Formula & Symmetry & System & experiment & Theory & Remark & Result \\
\hline
VNi4P16 & C2/c, #15 & - & - & DFT (r2SCAN) & - & energy above hull 12 meV/atom; cohesive energy 4.04 eV/atom; states at Fermi level 0.31 per eV per atom; unenhanced Sommerfeld coefficient 15.1 mJ/(mol K²); density 4.33 g/cm³ \\
Sc2HfPd & P4/mmm & - & - & DFT (r2SCAN) & - & energy above hull 96 meV/atom; cohesive energy 5.03 eV/atom; states at Fermi level 0.83 per eV per atom; unenhanced Sommerfeld coefficient 7.80 mJ/(mol K²); density 7.62 g/cm³; formation energy with spin-orbit coupling -0.403 eV/atom \\
Pd3Sn with 6 of 15 Pd atoms replaced by Ag and 2 of 5 Sn atoms by Pb & - & - & - & DFT (r2SCAN) & it fails the test of stability & volume change on forming from the elements -8.67 %; heat of formation -0.262 eV/atom; energy above competing phases 0.075 eV/atom \\
hexagonal close-packed rhodium metal (Rh) & - & - & Rh (fcc, Fm-3m): standard entropy = 31.8 J/(mol K) (298 K) & PET-OMAD-S (machine-learned potential) & - & entropy at 298.15 K 30.84 J/(mol K) \\
scandium orthophosphate (ScPO4) & Pnma, #62 & - & - & r2SCAN+U, harmonic & - & ratio of the lowest phonon gap's upper edge to its lower (1 if there is no gap) by r2SCAN+U 1.07; zero-point energy by r2SCAN+U 92.5 meV per atom; vibrational entropy at 298 K by r2SCAN+U 91.2 J/(mol K) \\
Mg3Rh4Ga & P4/mmm, #123 & - & - & PBEsol+DMFT & - & electronic heat capacity coefficient γ 7.904 mJ/(mol K²) \\
Y2MoMnSi2C & Cm, #8 & - & - & DFT (r2SCAN) & - & energy above hull 21 meV/atom; cohesive energy 5.50 eV/atom; states at Fermi level 0.43 per eV per atom; unenhanced Sommerfeld coefficient 7.07 mJ/(mol K²); density 5.55 g/cm³ \\
ScZr2Pd2 & P4/mbm, #127 & - & - & DFT (r2SCAN) & - & energy above hull 87 meV/atom; cohesive energy 5.29 eV/atom; states at Fermi level 0.90 per eV per atom; unenhanced Sommerfeld coefficient 10.55 mJ/(mol K²); density 7.38 g/cm³ \\
HfZrVS6 & P312, #149 & 2D form, 1-layer & - & PBEsol+DMFT & - & electronic heat capacity coefficient γ 83.880 mJ/(mol K²) \\
CaSc3Pt8 & R3m, #160 & - & - & DFT (r2SCAN) & - & energy above hull 171 meV/atom; cohesive energy 5.97 eV/atom; states at Fermi level 0.60 per eV per atom; unenhanced Sommerfeld coefficient 17.0 mJ/(mol K²); density 13.58 g/cm³; formation energy with spin-orbit coupling -0.991 eV/atom \\
V2Se3S & P-6m2, #187 & - & - & r2SCAN+rVV10 & - & energy above hull 32 meV/atom; cohesive energy 4.40 eV/atom; states at Fermi level 0.07 per eV per atom; unenhanced Sommerfeld coefficient 1.02 mJ/(mol K²); density 5.17 g/cm³ \\
YRuZn & Pnma & - & - & DFT (r2SCAN) & - & energy above hull 67 meV/atom; cohesive energy 4.28 eV/atom; states at Fermi level 0.55 per eV per atom; unenhanced Sommerfeld coefficient 3.87 mJ/(mol K²); density 7.61 g/cm³ \\